Calculated properties

1. WC-type RuB: r2SCAN cell volume (2 atoms) 20.16 Å³
2. VGe2 (space group I4/mmm): r2SCAN cell volume (6 atoms) 86.85 Å³
3. 1201-type TlSr₂CuO₅: r2SCAN cell volume 122.1 Å³, number of atoms in the cell 9
4. In2Tl2Al3Sb7 (space group R3m): r2SCAN cell volume (hexagonal axes) 1397 Å³, number of formula units Z 3
5. marcasite FeS₂: r2SCAN cell volume (6 atoms) 80.88 Å³
6. ReSnTe₄ (space group P3m1, #156): rev-vdW-DF2 cell volume 170.1 Å³, number of formula units Z 1
7. BiVO4 (space group Pbcn): PET-OMat-S (machine-learned potential) cell volume (24 atoms) 330.7 Å³, volume per atom 13.78 Å³
8. Sr₂SnS₃ (space group C2/c, #15): SevenNet-l3i5 (machine-learned potential) cell volume 654.7 Å³, number of atoms in the cell 24
9. In₂Al₂PAs₃ (space group R3m, #160): PBEsol cell volume (hexagonal axes) 595.0 Å³, number of formula units Z 3, volume per atom 24.79 Å³
10. CdHg₃Te₄ (space group P4̄3m, #215): LDA cell volume 269.0 Å³, number of formula units Z 1, volume per atom 33.63 Å³
11. BaCo₂Ge (space group P6₃/mmc, #194): PBEsol cell volume (Z = 2) 164.1 Å³
12. Ga₅PBi₂Sb₂ (space group R3m, #160): r2SCAN cell volume (hexagonal axes, 30 atoms) 848.0 Å³
13. Nb3Al8 (space group C2/m): r2SCAN cell volume 350.3 Å³, number of formula units Z 2
14. SrAlB₂O₆ (space group R3̄, #148): r2SCAN cell volume (hexagonal axes) 325.5 Å³, number of atoms in the cell 30, volume per atom 10.85 Å³
15. Pd8InGe2 (space group Immm): r2SCAN cell volume (22 atoms) 342.5 Å³
16. W5Mo2 (space group Fmmm): PBEsol cell volume 436.5 Å³, number of atoms in the cell 28, volume per atom 15.59 Å³
17. In₄C₂Ge (space group R3m, #160): LDA cell volume (hexagonal axes, 21 atoms) 411.2 Å³
18. 3C-SiC (space group F4̄3m, #216): MS2 cell volume 83.10 Å³, number of atoms in the cell 8
19. Ni2In-type MnNiGa: r2SCAN cell volume 77.82 Å³, number of atoms in the cell 6
20. NaSrP (space group P6₃/mmc, #194): r²SCAN+rVV10 cell volume (Z = 2) 149.0 Å³
21. Ag8SiS6 (space group Pna21): rev-vdW-DF2 (remark: it relaxed far from the starting structure) cell volume 1177 Å³, number of formula units Z 4, volume per atom 19.62 Å³
22. CsTmZnTe₃ (space group Cmcm, #63): PBEsol cell volume (24 atoms) 824.6 Å³
23. RbGeVO₄ (space group Pna2₁, #33): PBE+U cell volume (Z = 4) 506.5 Å³
24. LiBeBN₂ (space group Pmma, #51): r²SCAN+rVV10 cell volume (10 atoms) 84.20 Å³